{"formula": "Sc2RhPd", "sg": "Fm-3m", "xc": "hybrid DFT (HSE06)", "unit cell volume [Å³]": 275.7, "number of atoms in the cell": 16}
{"formula": "Ba2In2Se5", "sg": "Pbca", "xc": "PBE+D3", "unit cell volume [Å³]": 2189, "number of atoms in the cell": 72, "volume per atom [Å³]": 30.40}
{"formula": "AgCuZnSnTe4", "sg": "I-4", "xc": "r²SCAN+rVV10", "unit cell volume (16 atoms) [Å³]": 477.0}
{"formula": "ordered Ge0.75Si0.25O2", "sg": "Immm", "xc": "DFT (LDA)", "unit cell volume (24 atoms) [Å³]": 211.6, "volume per atom [Å³]": 8.817}
{"formula": "Zr3TaGa2", "sg": "P-3m1", "xc": "PET-OMat-S (machine-learned potential)", "unit cell volume (6 atoms) [Å³]": 116.2}
{"formula": "Ti2Cu3", "sg": "I4/mmm", "xc": "DFT-PBEsol", "unit cell volume (Z = 2) [Å³]": 133.9}
{"formula": "BaSr", "sg": "P-6m2", "xc": "hybrid DFT (HSE06)", "unit cell volume [Å³]": 125.4, "number of formula units Z": 1, "volume per atom [Å³]": 62.72}
{"formula": "CaCo3P2", "sg": "C2/m", "xc": "DFT (r2SCAN)", "unit cell volume (Z = 4) [Å³]": 326.4}
{"formula": "K3InBr4", "sg": "R3m", "xc": "r²SCAN+rVV10", "unit cell volume (hexagonal axes, 24 atoms) [Å³]": 835.4}
{"formula": "Na3Mg2US6", "sg": "C2/m", "xc": "DFT (r2SCAN)", "unit cell volume [Å³]": 497.3, "number of formula units Z": 2}
{"formula": "WTaS2Se2", "sg": "P-3m1", "xc": "PBE+D3(BJ)", "unit cell volume (Z = 2) [Å³]": 232.3}
{"formula": "HfTaSi", "sg": "Pnma", "xc": "DFT (r2SCAN)", "unit cell volume [Å³]": 209.8, "number of formula units Z": 4}
{"formula": "BaPb3S4", "sg": "Cmmm", "xc": "DFT-PBEsol", "unit cell volume (Z = 2) [Å³]": 434.8, "volume per atom [Å³]": 27.18}
{"formula": "V5Mo3", "sg": "P4/mmm", "xc": "hybrid DFT (HSE06)", "unit cell volume (Z = 1) [Å³]": 110.4}
{"formula": "NaYSi2O6", "sg": "P4/mmm", "xc": "DFT-PBEsol", "unit cell volume [Å³]": 90.42, "number of atoms in the cell": 10}
{"formula": "RuPdGe", "sg": "P4/nmm", "xc": "DFT-PBEsol", "unit cell volume (6 atoms) [Å³]": 90.05, "volume per atom [Å³]": 15.01}